O7STe2 (Pmn2_1, orthorhombic), free carriers (electrons)
functional: r2SCAN + spin-orbit coupling
Seebeck coefficient at 600 K and a carrier concentration of 1e+18 cm⁻³: -715 uV/K
Seebeck coefficient at 600 K and a carrier concentration of 1e+19 cm⁻³: -517 uV/K
Seebeck coefficient at 600 K and a carrier concentration of 1e+20 cm⁻³: -322 uV/K
Seebeck coefficient at 600 K and a carrier concentration of 1e+21 cm⁻³: -145 uV/K

CaO6PbSe (P312, trigonal)
functional: SevenNet-0 (machine-learned potential)
K0: 91 GPa

MgSeTeZn (R3m, rhombohedral)
functional: r2SCAN+rVV10
κ_lat along the a axis at 300 K from the phonon Boltzmann equation in r2SCAN: 15.03 W/mK
r2SCAN lattice thermal conductivity κL in the b direction at 300 K from the phonon Boltzmann equation: 15.03 W/mK
r2SCAN BTE lattice thermal conductivity along c at 300 K: 11.01 W/mK
phonon mean free path at which the normalized cumulative κL reaches 0.5 (BTE with r2SCAN, T = 300 K): 111.3 nm
isotopically pure average lattice thermal conductivity at 300 K (r2SCAN, BTE): 14.35 W/mK
four-phonon contribution to the total scattering rate of heat-carrying phonons at 300 K (BTE, r2SCAN): 15.0 %

Ag2NY6 (P2_1/c, monoclinic)
functional: r2SCAN
resistivity–mean free path product along the worst axis: 56.6 ×10⁻¹⁶ Ω m²

AsSSc (P4/nmm, tetragonal)
functional: r2SCAN
E_f: -1.51 eV/atom

YP5 (P21/m), P vacancy, site 4f at 0.29 0.53 0.4, in the growth that favours it most
functional: r2SCAN with HSE06 band edges
defect formation energy at mid-gap: 1.30 eV

O6PtSbSr (P312, trigonal)
functional: r2SCAN
rms displacement of O along c at 298 K: 0.099 Å
rms displacement of O perpendicular to c at 298 K: 0.092 Å

wurtsalt N2ZnZr, Nb_Zr center
functional: r2SCAN with HSE06 band edges
remark: further charges may be stable
unpaired electron count at charge +1: 0.00
unpaired electron count at charge 0: 1
unpaired electron count at charge -1: 2